Fe5O8 [C2/m] was studied in GW (G₀W₀@r2SCAN), where its magnitude of the valence-band-edge exchange splitting equals 0.28 eV, its separation of the spin-resolved conduction band edges E_c↑ and E_c↓ equals 0.32 eV, its quasiparticle residue at the top of the valence band equals 0.71 and its quasiparticle weight at the conduction band minimum equals 0.68.